monoclinic Sc2Sn2O5 [C2/c] by r2SCAN+rVV10 -> net moment 0.00 μB per formula unit
tetragonal Cu2InGaS4 [I-42m] by DFT (r2SCAN) -> net moment 0.00 μB per formula unit
rhombohedral ZrMnZn3Cu [R3m] by DFT (PBEsol) (remark: another spin order may be lower) -> net moment 1.97 μB per formula unit
tetragonal YAgGa6 [P4/mmm] by DFT (r2SCAN) -> net moment 0.00 μB per formula unit
HfGeTe4 [P21/m] by rev-vdW-DF2 -> net moment 0.00 μB per formula unit
monoclinic CaB2O4 [P21] by DFT (r2SCAN) -> net moment 0.00 μB per formula unit
cubic HoN [Fm-3m] by DFT (PBE) (remark: other calculations of this phase find no net moment) -> net moment 4.05 μB per formula unit
trigonal NiIr2 [P-3m1] by DFT (r2SCAN) (remark: other calculations of this phase find no net moment) -> net moment 0.59 μB per formula unit
K2NaTe2I [P63/mmc] by r2SCAN+rVV10 -> net moment 0.00 μB per formula unit
BaHfTe3 [Pnma] by r2SCANh -> net moment 0.00 μB per formula unit
hexagonal CdO [P63/mmc] by hybrid DFT (HSE06) -> net moment 0.00 μB per formula unit
triclinic Hf7TiO16 [P1] by DFT (r2SCAN) -> net moment 0.00 μB per formula unit
trigonal YFeI [P-3m1] by DFT-LDA -> net moment 1.04 μB per formula unit
orthorhombic Na2CuBr4 [Cmmm] by DFT (r2SCAN) (remark: another spin order may be lower) -> net moment 1.00 μB per formula unit
hexagonal Re2N [P63/mmc] by DFT (r2SCAN) -> net moment 0.00 μB per formula unit
CuMgCr4Se8 [F-43m] by DFT (r2SCAN) -> net moment 11.15 μB per formula unit